With r2SCAN, we obtain for Pd8Se (I4/mmm) a volume of the unit cell (18 atoms) of 272.9 Å³ and a volume per atom of 15.16 Å³. Calculations on PdK₂I₆ (#225) with r2SCAN+rVV10 yield a volume of the unit cell (Z = 4) of 1346 Å³.